DFT results

At the r²SCAN+U, with Eu²⁺ and U = 5 eV level, rhombohedral SrEuTe2 in R-3m, #166 shows a bottom of the unoccupied 4f states (r2SCAN+U) of 9.5 eV and an energy position of the topmost occupied 4f state from r²SCAN+U of -0.7 eV.
At the r²SCAN+U, with Eu²⁺ and U = 5 eV level, cubic europium(II) sulfate in F-43m, #216 shows a bottom of the unoccupied 4f states (r2SCAN+U) of 11.9 eV and an energy position of the topmost occupied 4f state from r²SCAN+U of 0.7 eV.
At the r²SCAN+U, with Eu²⁺ and U = 5 eV level, monoclinic EuH2B2O3 in P2_1, #4 shows a bottom of the unoccupied 4f states (r2SCAN+U) of 11.9 eV and an energy position of the topmost occupied 4f state from r²SCAN+U of 1.3 eV.
According to r²SCAN+U, with Eu²⁺ and U = 5 eV, orthorhombic EuZrSe3 in Pnma, #62 has a bottom of the unoccupied 4f states (r2SCAN+U) of 9.5 eV and an energy position of the topmost occupied 4f state from r²SCAN+U of -0.8 eV.